First-principles data

Calculations on YTe3 (Cmcm) with vdW-DF3-opt2 yield a conventional cell volume (Z = 4) of 476.2 Å³. Calculations on ZrZn2Al5 (P-1) with PET-OMAD-S (machine-learned potential) yield a cell volume of 131.8 Å³ and a number of atoms in the cell of 8. With r²SCAN, we obtain for rhombohedral BTO a cell volume V (hexagonal axes, Z = 3) of 195.4 Å³. Calculations on CuAs2O4 (P42/mbc) with GGA-PBEsol yield a cell volume of 420.0 Å³, a number of formula units Z of 4 and a volume per atom of 15.00 Å³. With r²SCAN+U+rVV10, we obtain for CuFeO(OH)2F (P1) a unit-cell volume (Z = 1) of 68.24 Å³. Calculations on AuZnAl (No. 70) with r²SCAN yield a volume of the conventional unit cell of 870.2 Å³, a number of formula units Z of 16 and a volume per atom of 18.13 Å³. Calculations on C12H16O2 (P21/c) with r²SCAN+rVV10 yield a unit-cell volume (Z = 2) of 463.2 Å³ and a volume per atom of 7.720 Å³. With r²SCAN, we obtain for Sr2Ir4Ga3Sn (No. 115) a unit cell volume of 198.1 Å³ and a number of atoms in the cell of 10. Calculations on HgSn2Se3 (No. 139) with LDA yield a unit-cell volume (12 atoms) of 291.7 Å³. Calculations on SrCaTa2N2O4 (No. 6) with AM05 yield a cell volume V of 128.8 Å³ and a number of atoms in the cell of 10. Calculations on Sr4BiSbBr2 (No. 10) with r²SCAN+rVV10 yield a unit cell volume (Z = 1) of 292.2 Å³. With GGA-PBE, we obtain for TaNbC2 (P-6m2) a volume of the unit cell (8 atoms) of 93.03 Å³ and a volume per atom of 11.63 Å³. With GGA-PBEsol, we obtain for MgHfO3 (R-3) a cell volume (hexagonal axes) of 342.9 Å³ and a number of formula units Z of 6. With r²SCAN, we obtain for MoRu2Ir2Al4 (No. 156) a unit cell volume (9 atoms) of 151.6 Å³. With GGA-PBE, we obtain for InGaPSb (No. 160) a cell volume (hexagonal axes) of 340.9 Å³ and a number of formula units Z of 3. Calculations on spinel CoNi2O4 (No. 227) with SevenNet-l3i5 (machine-learned potential) yield a unit cell volume of 599.0 Å³ and a number of atoms in the cell of 56. With r²SCAN+rVV10, we obtain for La2WO5(O2) (No. 140) a volume of the conventional unit cell of 637.6 Å³ and a number of atoms in the cell of 40. With r²SCAN, we obtain for ZnBeS2 (No. 122) a cell volume V of 268.6 Å³, a number of atoms in the cell of 16 and a volume per atom of 16.79 Å³. With GGA-PBEsol, we obtain for vacancy-ordered double perovskite cesium tin(IV) bromide a cell volume of 1262 Å³ and a number of formula units Z of 4. With GGA-PBEsol, we obtain for Ir3Cu7 (No. 8) a unit-cell volume of 246.6 Å³ and a number of atoms in the cell of 20. With GGA-PBE, we obtain for HfZrSiGeO8 (I-4m2) a unit cell volume of 276.8 Å³ and a number of formula units Z of 2. Calculations on Zr6Ag3Al2In (No. 65) with SG4 yield a unit cell volume (Z = 2) of 464.0 Å³. Calculations on SnCdSeTe (No. 160) with r²SCAN+rVV10 yield a unit-cell volume (hexagonal axes) of 647.6 Å³ and a number of formula units Z of 6. With GGA-PBEsol, we obtain for ordered CoSi0.25Ge0.75 (No. 146) a cell volume (hexagonal axes) of 279.2 Å³ and a number of atoms in the cell of 24.